Calculated properties

DFT-r2SCAN predicts that a (010) slab of NbLi$_3$O$_4$ (P2/c) (outermost layer Li, subsurface LiO$_2$) has a surface energy σ of 0.81 J m-2.
DFT-r2SCAN gives a (101) slab of CrDyO$_4$ (I4$_1$/amd) (outermost layer Dy, subsurface O) a surface energy σ of 1.06 J m-2.